Simulation summary

Task: estimate the DFT (PBEsol) result for Ca$_4$Ir$_2$InGaN$_2$ (I4/mmm).
Answer: cell volume 377.3 Å³ and number of formula units Z 2